First-principles data

PdPt2Cl6 (palladium platinum chloride) (space group C2/m) by r²SCAN+rVV10, harmonic, at constant volume => lattice specific heat at 298 K in the harmonic approximation (r2SCAN) 204.3 J/(mol K)
BaK3SbTe (space group P-6m2) by r²SCAN+rVV10, quasi-harmonic to first order, at constant pressure, with the electrons' part, if any => r2SCAN isobaric heat capacity at 300 K 155.4 J/(mol K)
Nb2WGe2 (niobium tungsten germanide) (space group P4/mbm), element: Ge by a learned potential, harmonic, at constant volume, on a structure that the potential relaxed and DFT didn't => lattice specific heat Cv at 298 K (harmonic phonons, ML potential) 116.0 J/(mol K)
SnSi3 (tin silicide) (space group R3m) by DFT-PBEsol => entropy at 298.15 K 101.24 J/(mol K)
skutterudite-type nickel triphosphide (NiP3) by a learned potential, quasi-harmonic to first order, at constant pressure, on a structure that the potential relaxed and DFT didn't => heat capacity at constant pressure at 300 K by a learned potential 84.4 J/(mol K)
Na3AlF6 (space group P-31c) by PBEsol, quasi-harmonic to first order, at constant pressure, with the electrons' part, if any => Cp at 300 K (PBEsol) 217 J/(mol K); vs experiment: Na3AlF6 (cryolite, P21/c): heat capacity = 222.5 J/(mol K) (298 K)
α-hafnium (Hf) by DFT-PBEsol => minimum optical phonon frequency ω_min at the Γ point (imaginary modes negative) 79.79 cm^-1, mean coefficient of linear thermal expansion at T = 300 K 6.370 10⁻⁶/K, Gruneisen gamma at 300 K 1.142, Cp(300 K) 25.18 J/(mol K), entropy at 298.15 K 44.96 J/(mol K); vs experiment: linear thermal expansion coefficient = 6 10⁻⁶/K (97.0 wt% Hf), Grüneisen parameter = 0.98, heat capacity = 25.74 J/(mol K), standard entropy = 43.56 J/(mol K) (hcp, 298.15 K)
Li7PH4 (space group I4/mmm) by PBEsol, harmonic => ω_upper/ω_lower for the first phonon band gap (PBEsol, 1 if none) 1.27, PBEsol zero-point energy 92.9 meV/atom, vibrational contribution to the entropy at T = 298 K from DFT-PBEsol 157 J/(mol K), vibrational heat capacity at 298 K from PBEsol harmonic phonon calculations 193 J/(mol K)
NiAs-type scandium monotelluride (ScTe) by DFT-PBEsol => entropy at 298.15 K 74.50 J/(mol K)
PbMgO3 (lead magnesium oxide) (space group R3c) by PBEsol, harmonic => ω_upper/ω_lower for the first phonon band gap (PBEsol, 1 if none) 1.36, PBEsol zero-point energy 61.0 meV/atom, vibrational contribution to the entropy at T = 298 K from DFT-PBEsol 100.0 J/(mol K)
Na3TbB2O6 (space group P212121) by r²SCAN, quasi-harmonic to first order, at constant pressure, with the electrons' part, if any => r2SCAN isobaric heat capacity at 300 K 214 J/(mol K)
Be (space group P63/mmc) by PET-OMAD-S (machine-learned potential) => entropy at 298.15 K 8.976 J/(mol K); vs experiment: standard entropy = 9.54 J/(mol K) (Mg type, 298 K)